Simulation summary

Cd₅HgS₄Te₂ [P3m1] by HSE06 -> conventional cell volume 344.0 Å³, number of formula units Z 1
orthorhombic InVO₄ by PBEsol -> cell volume (24 atoms) 326.4 Å³
LaAlTa₂O₈ [I-4] by PBEsol -> conventional cell volume 274.0 Å³, number of formula units Z 2, volume per atom 11.42 Å³
cubic CaZrF₆ [Fm-3m] by SCAN -> cell volume (32 atoms) 616.3 Å³
LiScRhP [F-43m] by r2SCAN -> unit cell volume 220.9 Å³, number of formula units Z 4, volume per atom 13.81 Å³
BaZnSn2Se6 [P1] by r2SCAN -> unit cell volume (10 atoms) 297.4 Å³
Ga₃Al₂N₃P₂ [R3m] by r²SCAN+SOC -> conventional cell volume (hexagonal axes) 431.3 Å³, number of formula units Z 3, volume per atom 14.38 Å³
Ba₂Zn₃F₁₀ [C2/m] by r2SCAN -> unit cell volume 817.2 Å³, number of formula units Z 4
NdCuSe₂ [P2₁/c] by PBE -> unit-cell volume (16 atoms) 364.0 Å³
V₂MoRuN₂ [C2] by HSE06 -> cell volume (12 atoms) 129.3 Å³
LiScS2 [P-6m2] by CHGNet 0.3.0 (machine-learned potential) -> unit cell volume 84.97 Å³, number of formula units Z 1, volume per atom 21.24 Å³
CoSbS [Pca2₁] by PBEsol -> volume of the unit cell 192.1 Å³, number of atoms in the cell 12, volume per atom 16.01 Å³
MgFeF₄ [Cmmm] by PET-OMat-S (machine-learned potential) -> unit cell volume 145.0 Å³, number of atoms in the cell 12
ZnAl₂ [P-3m1] by PBE (remark: doubtful: the k-mesh, or the interpolation on it, may be too coarse) -> cell volume 48.34 Å³, number of atoms in the cell 3, volume per atom 16.11 Å³
LaNiRuAl₂ [P4/nmm] by SevenNet-l3i5 (machine-learned potential) -> volume of the conventional unit cell (10 atoms) 182.5 Å³
PtZr₇O₁₆ [P1] by r2SCAN -> conventional cell volume 272.9 Å³, number of atoms in the cell 24